Ga7AlO12(110) slab (P-1, No. 2) by DFT (r2SCAN) → VBM depth below vacuum 7.2 eV
PrSc3(BO3)4 (praseodymium scandium borate) (C2/c, No. 15), (001) face, O termination above O and B, from the bulk band edges by DFT (r2SCAN) (remark: 4f levels left out) → VBM depth below vacuum 7.2 eV
Al2(B3O7)(OH) (Pnma, No. 62), (011) face, Al termination above H, from the bulk band edges by DFT (r2SCAN) → VBM depth below vacuum 8.7 eV
Ba2LaNbO6(111) slab (C2/m, No. 12), O termination above O and O, from the bulk band edges by hybrid DFT (HSE06) → VBM depth below vacuum 6.2 eV
Ca3N2 (tricalcium dinitride) (R-3c, No. 167), (10-10) face, film thickness 3.5 Å by DFT (r2SCAN) → VBM depth below vacuum 2.2 eV
Ca5GeSe6 (C2/m), (10-1) surface, ending in Ca5GeSe6 over Ca5GeSe6, from the bulk band edges by hybrid DFT (HSE06) → VBM depth below vacuum 5.0 eV
Sn3TeSe8 (R-3m, No. 166), free-standing 2D crystal, 2L by PBEsol+D3 → VBM depth below vacuum 5.5 eV
In5N4P(11-20) slab (R3m, No. 160), film thickness 7.2 Å by DFT (PBEsol) → VBM depth below vacuum 5.1 eV